Simulation summary

Formula & Space group & Method & E_f [eV/atom] \\
\hline
Ta2Ru & P-3m1, no. 164 & r²SCAN & -0.33 \\